Computed values

- tetragonal In3HfSc2 (P4/mmm, tetragonal), (110) face, 6.7-Å-thick slab: HSE (remark: doubtful: it includes the strain energy of another functional's geometry) γ_surf 1.15 J m⁻²
- CaFeIrP2 (I-4m2), (100) surface, 7.8 Å film: HSE (remark: doubtful: it includes the strain energy of another functional's geometry) γ_surf 1.59 J m⁻²
- GaP, (110) face, top layer GaP, then GaP: r²SCAN γ_surf 0.92 J m⁻² [expt.: surface energy 1.5 J/m² (single crystal, (110) face, indentation bend fracture)]
- orthorhombic La5Si2Bi2 (Cmce, orthorhombic), (001) face, top layer 2 La, then Si: r2SCAN+rVV10 γ_surf 0.88 J m⁻²
- orthorhombic Zn3Pt3TiHf2 (Cmcm, orthorhombic), (131) face: GGA-PBEsol γ_surf 1.90 J m⁻²
- rhombohedral Zn7Mg6TlTe7Se7 (R3, rhombohedral), (0001) face: r²SCAN (remark: may be polar) γ_surf 0.48 J m⁻²
- monoclinic Bi3Co (P21/c, monoclinic), (010) face, top layer Bi, then 2 Bi: r2SCAN+rVV10 γ_surf 0.30 J m⁻²
- lacunar spinel Ti4GaS8, (100) face, top layer 2 S, then 2 S and 2 Ti: r²SCAN γ_surf 0.36 J m⁻²
- cubic PdBaSi (P213, cubic), (110) face, top layer Ba, then PdBaSi: r²SCAN γ_surf 0.88 J m⁻²
- tetragonal RhRuMn6 (P4/mmm, tetragonal), (100) face: r²SCAN γ_surf 1.99 J m⁻²
- tetragonal AlIn4Mg5 (P4/mmm, tetragonal), (110) face, 4.5-Å-thick slab: r²SCAN γ_surf 0.67 J m⁻²
- Pt2AuZn7 (P3m1), (11-20) surface, 4.3 Å film: vdW-DF3-opt1 (remark: doubtful: it includes the strain energy of another functional's geometry) γ_surf 1.00 J m⁻²